Simulation summary

Ti₄VO₅ (C2/m), no spin
functional: DFT (r2SCAN)
D_calc: 5.11 g/cm³
energy of cohesion: 6.41 eV atom⁻¹
electronic density of states at the Fermi level N(EF): 0.36 per eV per atom

LiSr₂AgN₂ (P4₂/mnm)
functional: DFT (r2SCAN)
D_calc: 4.72 g/cm³
energy relative to the most stable decomposition products: 17 meV per atom
energy of cohesion: 3.46 eV atom⁻¹

Ni₂Pt₃Be₃ (P4/mmm)
functional: DFT (PBE)
D_calc: 13.36 g/cm³
energy relative to the most stable decomposition products: 104 meV per atom
energy of cohesion: 5.11 eV atom⁻¹
electronic density of states at the Fermi level N(EF): 0.44 per eV per atom

Ba₂Al₂GeSi (Imm2)
functional: r²SCAN+rVV10
D_calc: 4.32 g/cm³
energy relative to the most stable decomposition products: 102 meV per atom
energy of cohesion: 3.91 eV atom⁻¹
electronic density of states at the Fermi level N(EF): 0.59 per eV per atom

V₂ReMn (Fm3̄m)
functional: DFT (r2SCAN)
D_calc: 10.56 g/cm³
energy relative to the most stable decomposition products: 21 meV per atom
energy of cohesion: 5.34 eV atom⁻¹
electronic density of states at the Fermi level N(EF): 0.53 per eV per atom

KLaGeS4 (P21)
functional: DFT (r2SCAN)
D_calc: 3.32 g/cm³
energy relative to the most stable decomposition products: -34 meV per atom
energy of cohesion: 4.43 eV atom⁻¹

ZrOsP (P6̄2m)
functional: DFT (PBEsol)
D_calc: 11.48 g/cm³
electronic density of states at the Fermi level N(EF): 0.70 per eV per atom

ZrCd₂Tl (P4/mmm)
functional: DFT (r2SCAN)
D_calc: 9.96 g/cm³
energy of cohesion: 2.63 eV atom⁻¹
electronic density of states at the Fermi level N(EF): 0.38 per eV per atom

Cu₂TiBr₆ (C2/m)
functional: r²SCAN+rVV10
D_calc: 4.61 g/cm³
energy relative to the most stable decomposition products: 21 meV per atom
energy of cohesion: 3.32 eV atom⁻¹

ThBe₂H₂ (P3̄m1)
functional: DFT (r2SCAN)
D_calc: 7.22 g/cm³
energy relative to the most stable decomposition products: 128 meV per atom
energy of cohesion: 3.91 eV atom⁻¹
electronic density of states at the Fermi level N(EF): 0.32 per eV per atom

hexagonal CuSe
functional: DFT (r2SCAN)
D_calc: 5.95 g/cm³
energy of cohesion: 3.39 eV atom⁻¹
electronic density of states at the Fermi level N(EF): 0.29 per eV per atom
observed: density = 5.99 g/cm³ (klockmannite, natural mineral), cohesive energy = 603 kJ/mol (heats of formation)

LiBO₂ (P2/c)
functional: r²SCAN+rVV10
D_calc: 2.21 g/cm³
energy of cohesion: 5.94 eV atom⁻¹
observed: LiBO2 (P21/c): density = 2.18 g/cm³

Sr₂Sc₂S₅ (Cmcm)
functional: r²SCAN+rVV10
D_calc: 3.41 g/cm³
energy relative to the most stable decomposition products: 74 meV per atom
energy of cohesion: 5.38 eV atom⁻¹

Ti₃FeOs₄ (Im3̄m)
functional: DFT (r2SCAN)
D_calc: 14.00 g/cm³
energy relative to the most stable decomposition products: 66 meV per atom
energy of cohesion: 6.94 eV atom⁻¹
electronic density of states at the Fermi level N(EF): 0.48 per eV per atom

ScCo₂Si₂ (Pbcm)
functional: DFT (r2SCAN)
D_calc: 5.71 g/cm³
energy relative to the most stable decomposition products: 81 meV per atom
energy of cohesion: 5.20 eV atom⁻¹
electronic density of states at the Fermi level N(EF): 0.48 per eV per atom

Cs2MgGeCl6 (Fm-3m)
functional: r²SCAN+rVV10
D_calc: 3.49 g/cm³
energy of cohesion: 3.48 eV atom⁻¹

glaserite-type K₃NaMo₂O₈ (P3̄m1)
functional: DFT (r2SCAN)
D_calc: 3.22 g/cm³
energy relative to the most stable decomposition products: 5 meV per atom
energy of cohesion: 4.95 eV atom⁻¹

Li₂MnF₄ (Aea2)
functional: r²SCAN+U
D_calc: 2.89 g/cm³
energy relative to the most stable decomposition products: 52 meV per atom

K₂TlAg₃S₃ (Cmcm)
functional: r²SCAN+rVV10
D_calc: 5.07 g/cm³
energy relative to the most stable decomposition products: 34 meV per atom
energy of cohesion: 3.15 eV atom⁻¹

Bi₂SiO₅ (C2/m)
functional: DFT (r2SCAN)
D_calc: 8.10 g/cm³
energy of cohesion: 4.87 eV atom⁻¹

antifluorite Li2Se (Fm-3m)
functional: vdW-DF3-opt2
D_calc: 2.91 g/cm³
observed: density = 2.91 g/cm³

Y₂Co₉Ni₆Cu₂ (C2/m)
functional: DFT (r2SCAN)
D_calc: 8.25 g/cm³
energy of cohesion: 4.66 eV atom⁻¹
electronic density of states at the Fermi level N(EF): 0.76 per eV per atom

Sr₂TaMoO₆ (P2₁/c)
functional: DFT (r2SCAN)
D_calc: 6.99 g/cm³
energy of cohesion: 6.40 eV atom⁻¹

TlCuThSe₃ (Cmcm)
functional: r²SCAN+rVV10
D_calc: 7.57 g/cm³
energy relative to the most stable decomposition products: -22 meV per atom
energy of cohesion: 4.71 eV atom⁻¹